Calculated properties

tetragonal Ca$_{2}$YCu$_{3}$ in No. 123 by PBEsol → lowest optical phonon at the zone centre (negative if imaginary) 62.11 cm⁻¹, resistivity from phonons at 300 K (in the basal plane) 16.56 μΩ cm, resistivity from phonons at 300 K (along c) 35.74 μΩ cm, electron-phonon coupling constant λ 0.379, electrons' mean free path at 300 K 5.871 nm
tetragonal Nb$_{4}$Rh$_{4}$Ga$_{2}$BiSb in No. 82, using the Nb$_{4}$Co$_{4}$Ga$_{2}$BiSb cell parameters by PBEsol → lowest optical phonon at the zone centre (negative if imaginary) 110.9 cm⁻¹
orthorhombic K$_{2}$ZnTe$_{2}$ in No. 72 by PBEsol → lowest optical phonon at the zone centre (negative if imaginary) 47.59 cm⁻¹
NbNiAs in P-62m by SevenNet-0 (machine-learned potential) → lowest optical phonon at the zone centre (negative if imaginary) 73.02 cm⁻¹
hexagonal dinickel germanide in No. 194, (11-20) in-plane biaxial strain of +1% by LDA → lowest optical phonon at the zone centre (negative if imaginary) 81.11 cm⁻¹
tetragonal TiAl$_{8}$ in No. 139 by optPBE-vdW → lowest optical phonon at the zone centre (negative if imaginary) 100.7 cm⁻¹
rhombohedral LuNiCuZn in No. 160 by PBEsol → lowest optical phonon at the zone centre (negative if imaginary) 92.63 cm⁻¹, resistivity from phonons at 300 K (in the basal plane) 9.721 μΩ cm, resistivity from phonons at 300 K (along c) 23.35 μΩ cm, electron-phonon coupling constant λ 0.391, electrons' mean free path at 300 K 8.021 nm
monoclinic Cs$_{2}$SrSn$_{2}$Se$_{2}$S$_{2}$ in No. 12 by r2SCAN → lowest optical phonon at the zone centre (negative if imaginary) 28.01 cm⁻¹, mean electronic relative permittivity 5.297, long-wavelength refractive index (mean over directions) 2.301